Q: What does HSE give for MgSiTeO6 in P-31c?
A: The unit-cell volume (Z = 2) is 184.1 Å³ and the volume per atom is 10.23 Å³.

Q: What does r2SCAN+rVV10 give for Rb4PaNp3Te8 in No. 166?
A: The unit-cell volume (hexagonal axes) is 1839 Å³, the number of atoms in the cell is 48 and the volume per atom is 38.31 Å³.

Q: What does HSE06+D3 give for Sc2S2Se in No. 166?
A: The unit-cell volume (hexagonal axes) is 342.0 Å³ and the number of atoms in the cell is 15.

Q: What does r²SCAN give for monoclinic double perovskite Sr2CaMoO6?
A: The unit-cell volume (Z = 2) is 275.8 Å³.

Task: estimate the r²SCAN result for ZnBeSe2 in No. 122.
Answer: unit-cell volume 316.3 Å³ and number of atoms in the cell 16

Q: What does r²SCAN give for Al2GeTe in No. 115?
A: The unit-cell volume is 106.8 Å³ and the number of atoms in the cell is 4.

Q: What does GGA-PBEsol give for Sn2HfTiO6 in No. 123?
A: The unit-cell volume is 128.5 Å³, the number of formula units Z is 1 and the volume per atom is 12.85 Å³.

Q: What does GGA-PBEsol give for HfNb3In2 in No. 1 (remark: doubtful: it relaxed to a cell whose proportions differ from the given one's by over 8%)?
A: The unit-cell volume is 229.9 Å³, the number of atoms in the cell is 12 and the volume per atom is 19.16 Å³.

Q: What does r²SCAN give for Pd3Se4 in No. 12?
A: The unit-cell volume (14 atoms) is 276.0 Å³.

Q: What does LDA give for SrNbO2Se in No. 123?
A: The unit-cell volume is 83.53 Å³ and the number of atoms in the cell is 5.

Task: estimate the r²SCAN result for TmAgTe2 in No. 156.
Answer: unit-cell volume 124.7 Å³ and number of formula units Z 1

Q: What does GGA-PBEsol give for Ge5Si in No. 156?
A: The unit-cell volume is 134.6 Å³ and the number of formula units Z is 1.